DFT results

As1 B2 V5 (I4/mcm) was studied in PBEsol, where its net moment equals 0.00 μB/atom.

Within LDA, Cu1 O6 Sn2 Zn1 (R3) is found to have a net moment of 0.10 μB/atom.

Within r2SCAN, Ga2 Nb2 V1 (P4/mbm) is found to have a net moment of 0.06 μB/atom.

Within r²SCAN+rVV10, Be3 F9 Mg1 N1 O1 (P3c1) is found to have a net moment of 0.00 μB/atom.